r²SCAN predicts that monoclinic Na2TiMoO6 in C2 (element: Li) has a theoretical Eg (Li-filled) of 0.84 eV.